C1 Cl1 La2 (space group R-3m) by r²SCAN → mean Bader atomic volume of lanthanum 23.4 Å³, mean Bader atomic volume of carbon 19.8 Å³, mean Bader atomic volume of chlorine 28.1 Å³
As1 Ca1 Sb1 (space group Cmcm) by r2SCAN+rVV10 → bare Drude plasma energy 5.13 eV, smallest principal value of unscreened ħω_p 1.45 eV, ħω of the lowest plasmon 15.08 eV, plasmonic quality factor −ε1/ε2 at 633 nm 0.89, αs (opaque sample) 39 %
Y2Mg6Zr (space group P6/mmm) by r²SCAN → L* value 84, redness (a*) -2, b* 6, C* 7
ordered In₀.₂Ga₀.₈P₀.₄Sb₀.₆ (space group R3m), P = 2 GPa by PET-MAD-S 1.6 (machine-learned potential) → V/N 25.6 Å³ per atom
Co3 Mn3 Si2 (space group R3m) by r²SCAN → Mn 3d PDOS at EF (states/eV/Mn atom) 0.48, Co 3d PDOS at EF (states/eV/Co atom) 0.18, Si 3p PDOS at EF (states/eV/Si atom) 0.17
CsBaVF6 (space group Imma) by r2SCAN+U → theoretical direct band gap 2.08 eV
Cr1 Rb1 S1 Te1 (space group Cm) by PET-OMat-S (machine-learned potential) → formation enthalpy -0.67 eV/atom
La2 P4 Rh3 Zn1 (space group P-4m2) by r²SCAN → DOS at EF 0.31 per eV per atom
Sr2B (space group I4/mmm) by r²SCAN → crystallographic density Dx 2.65 g/cc, E_coh per atom 3.24 eV/atom
Ag1 Ca2 Ni1 (space group Amm2) by r²SCAN → Ni–Ag nearest-neighbor distance 2.57 Å, Ca–Ag nearest-neighbor distance 3.04 Å, Ca–Ni nearest-neighbor distance 3.07 Å
Ni9InAl2 (space group P4/mmm) by r²SCAN → L* value 85, redness (a*) -3, b* 7, C* 7
Al2 O12 Si4 (space group P-1), evaluated at temperature T = 300 K by r2SCAN+rVV10 → κL along a in a single 100 nm grain 18 W m-1 K-1, phonon thermal conductivity in the b direction inside one 100 nm grain 19 W m-1 K-1, lattice contribution to the thermal conductivity along c within one grain of size 100 nm 1.8 W m-1 K-1
CaMnCmTiO₆ (space group Pc) by r2SCAN+U → onset of opposite-spin states below the top of the valence band 0.90 eV, energy of the other spin channel's band edge above the conduction band minimum 1.35 eV
Fe2 Pd5 Pt2 (space group C2/m) by r²SCAN → single-crystal elastic constant C44 99.0 GPa, single-crystal elastic constant C55 60.9 GPa, single-crystal elastic constant C66 101 GPa, single-crystal elastic constant C15 16.3 GPa, single-crystal elastic constant C25 3.8 GPa, single-crystal elastic constant C35 -23.3 GPa
Pd/CdSe(0001) interface by r²SCAN → interfacial energy per unit area (γ_int) 0.34 J/m²
EuCo2Al9 (space group P6/mmm) by r²SCAN → μ0M 0.40 T, P(EF) 23 %
Hf2 O1 (space group Pnnm), Se substitutional on O, on 1 of 8 sublattice sites by LDA (remark: doubtful: it includes the strain energy of another functional's geometry) → ΔE_sub 6.12 eV
rubidium fluoride (space group Fm-3m), with the lattice vectors of CsF by GW (G0W0 from PBE) → theoretical band-gap energy 8.37 eV [experimental value: unstrained RbF (rock salt, Fm-3m): band gap 10.3 eV (mostly low-temperature values)]
Cl9 Cs3 Mg1 Sn2 (space group P-3m1) by r2SCAN+rVV10 → valence-band hole effective mass within the ab plane 2.2 m0, hole eff. mass (c direction) 0.56 m0
GdCoSi3 (space group I4mm) by r²SCAN → single-crystal elastic constant C11 225 GPa, single-crystal elastic constant C12 70.7 GPa, single-crystal elastic constant C13 81.5 GPa, single-crystal elastic constant C33 251 GPa, single-crystal elastic constant C44 82.0 GPa, single-crystal elastic constant C66 75.2 GPa
Mg1 Na1 Sb1 (space group P4/nmm) by r2SCAN+rVV10 shifted to the HSE06 gap → theoretical absorption onset relative to the band gap 0.47 eV, energy at which direct absorption first reaches 10 per micrometre 2.80 eV, direct-transition absorption coefficient α(589 nm) 1.3 per μm, ideal solar cell efficiency for a 0.5 μm thick absorber with direct absorption only 17.5 %
Pb3 Ru5 (space group Cmmm) by PET-OMat-S (machine-learned potential) → lowest zone-center optical phonon frequency (negative if imaginary) 48.20 cm^-1
Co1 N1 O1 Zn1 (space group P4/nmm), evaluated at temperature T = 300 K by r²SCAN → frequency at 50% cumulative lattice thermal conductivity 63 cm^-1, frequency at 90% cumulative lattice thermal conductivity 203 cm^-1
Ba3 Cu2 O10 Pt1 Y2 (space group C2/m) by r²SCAN → rms vibrational amplitude of O in the a direction at 298 K 0.084 Å, u_rms(O) along b at 298 K 0.087 Å, u_rms of O along c at 298 K 0.086 Å
Zr4Zn2In5 (space group P2/m) by r²SCAN → bare Drude plasma energy 2.20 eV, smallest principal value of unscreened ħω_p 1.62 eV, ħω of the lowest plasmon 14.13 eV, αs (opaque sample) 46 %, daylight transmittance of a 10 nm film 21 %, width of the energy range where the principal components of Re ε differ in sign 0.00 eV
Ca1 Fe1 O6 Sn2 (space group P4₂/nmc) by r2SCAN+U → square root of the per-axis mean-square displacement (MSD) of Ca at 298 K 0.094 Å, square root of the per-axis mean-square displacement (MSD) of Fe at 298 K 0.080 Å, square root of the per-axis mean-square displacement (MSD) of Sn at 298 K 0.055 Å, square root of the per-axis mean-square displacement (MSD) of O at 298 K 0.082 Å
BaGeO(TeO3)2 (space group Ama2) by DD-r2SCANH with spin-orbit coupling → theoretical band-gap energy 4.32 eV
Ca1 Ni1 O6 Ru1 (space group C2), evaluated at temperature T = 600 K by r2SCAN+U → phonon thermal conductivity along the a axis 3.3 W m-1 K-1, lattice thermal conductivity along the b axis 2.8 W m-1 K-1, lattice thermal conductivity κl in the c direction 1.6 W m-1 K-1
Ir1 P1 Te1 (space group Pbca), evaluated at temperature T = 600 K by r²SCAN → ω at 50% κph accumulation (100 nm grains) 87 cm^-1, ω at 90% κph accumulation (100 nm grains) 136 cm^-1
Ag4 Ca5 Ga1 (space group P4/mmm) by r²SCAN → ρλ along the worst axis 21.4 ×10⁻¹⁶ Ω m²
Co2 Hf1 Si2 (space group I4/mmm) by r²SCAN → R(450 nm) 42 %, R(550 nm) 45 %, R(633 nm) 49 %, R(650 nm) 50 %
Bi1 Mg2 Sb1 Sr1 (space group P3m1) by r2SCAN+rVV10 and r2SCAN → position of the strongest Raman peak 67 cm^-1, Raman peak area percent (strongest line) 36, absolute Raman efficiency of the dominant peak 1200 ×10⁻⁹ per cm per sr, total Raman scattering efficiency S 3300 ×10⁻⁹ per cm per sr, average high-frequency dielectric constant ε∞ 9.28